hexagonal GdNiAl₉ (P6₃/mmc, no. 194) | PBE+U (remark: another spin order may be lower) | net magnetic moment 7.50 μB/formula unit
InSe (Pnnm) | r²SCAN+rVV10 | net magnetic moment 0.00 μB/formula unit
monoclinic BaAl₂RuO₆ (P2₁/m, no. 11) | DFT (PBE) (remark: another spin order may be lower) | net magnetic moment 2.17 μB/formula unit
tetragonal Sr₂LuV₂O₇ (I4mm, no. 107) | DFT (r2SCAN) | net magnetic moment 0.00 μB/formula unit
rhombohedral Be₁₅CrS₁₆ (R3m, no. 160) | DFT (r2SCAN) (remark: the magnetic order is undecided) | net magnetic moment 4.00 μB/formula unit
tetragonal NbCo₂Pd (P4/mmm, no. 123) | DFT (r2SCAN) | net magnetic moment 0.89 μB/formula unit
SmZnAsO (P4/nmm) | DFT (r2SCAN) (remark: 4f moments left out) | net magnetic moment 0.00 μB/formula unit
monoclinic MgBeSiO₄ (Pc, no. 7) | DFT (r2SCAN) | net magnetic moment 0.00 μB/formula unit
OsSb2O6 (C2/c) | DFT (r2SCAN) | net magnetic moment 0.00 μB/formula unit
tetragonal La₅Pd₂Ge (I4/mcm, no. 140) | DFT (r2SCAN) | net magnetic moment 0.38 μB/formula unit
TiWO2(PO4)2 (P4/n) | r²SCAN+U+rVV10 | net magnetic moment 0.00 μB/formula unit
tetragonal Na₂MgP (P4/nmm, no. 129) | r²SCAN+rVV10 | net magnetic moment 0.00 μB/formula unit
rhombohedral Mg₂CdZn₃ (R3̄m, no. 166) | DFT (r2SCAN) | net magnetic moment 0.00 μB/formula unit
hexagonal LaAuS₂ (P6₃/mmc, no. 194) | DFT (r2SCAN) | net magnetic moment 0.00 μB/formula unit
orthorhombic CaB₂C₆ (Cccm, no. 66) | r²SCAN+rVV10 | net magnetic moment 0.00 μB/formula unit
orthorhombic Cu₂CoPbSe₄ (Fmm2, no. 42) | hybrid DFT (HSE06) (remark: another spin order may be lower) | net magnetic moment 2.71 μB/formula unit
orthorhombic CoIrAg₁₄ (Cmmm, no. 65) | MN15-L (remark: another spin order may be lower) | net magnetic moment 1.68 μB/formula unit
Be5SiAs2 (I-4m2) | DFT (r2SCAN) | net magnetic moment 0.00 μB/formula unit
ilmenite-type cadmium metagermanate | DFT (r2SCAN) | net magnetic moment 0.00 μB/formula unit
CsCuGaF6 (Imma) | r²SCAN+U | net magnetic moment 0.00 μB/formula unit
tetragonal HfMn₂Si₂ (I4/mmm, no. 139) | DFT (r2SCAN) | net magnetic moment 4.34 μB/formula unit
RbAgCl3 (I4/mmm) | r²SCAN+D3 | net magnetic moment 0.00 μB/formula unit
triclinic Zn₂WO₅ (P1̄, no. 2) | DFT (r2SCAN) | net magnetic moment 0.00 μB/formula unit
triclinic Gd₂(C₂O₄)(HPO₃)₂·4H₂O (P1̄, no. 2) | DFT (r2SCAN) | net magnetic moment 0.00 μB/formula unit
rhombohedral nitrogen pentachloride (NCl₅) (R3m, no. 160) | r²SCAN+D4 | net magnetic moment 0.00 μB/formula unit
orthorhombic Ba₂Ge (Pnma, no. 62) | r²SCAN+rVV10 | net magnetic moment 0.00 μB/formula unit
triclinic Li₅Tl₃Br₁₂ (P1, no. 1) | r²SCAN+rVV10 | net magnetic moment 0.00 μB/formula unit
β1-Cu₃Al | DFT (r2SCAN) | net magnetic moment 0.00 μB/formula unit
Na2SiN2 (Ibam) | DFT (r2SCAN) | net magnetic moment 0.00 μB/formula unit
orthorhombic Rb₂Mn₃SnAs₄ (C222, no. 21) | r²SCAN+rVV10 (remark: the magnetic order is undecided) | net magnetic moment 5.0 μB/formula unit
Tl2MnO4 (C2/m) | r²SCAN+rVV10 | net magnetic moment 0.00 μB/formula unit
tetragonal Zr₂Ni₂Ag (P4/mbm, no. 127) | DFT (r2SCAN) | net magnetic moment 0.00 μB/formula unit